Calculated properties

compound, symmetry, theory, result
V₃W₃Al₂, Pmm2, DFT-r2SCAN, "sizes of spin moments (with spin-orbit coupling, V) 0.16 μB; net spin moment (with spin-orbit coupling) 0.61 μB per formula unit"
CuTi₃Sn₂(PO₄)₆, P1, r2SCAN+U, "sizes of spin moments (with spin-orbit coupling, Cu) 0.78 μB; net spin moment (with spin-orbit coupling) 1.00 μB per formula unit"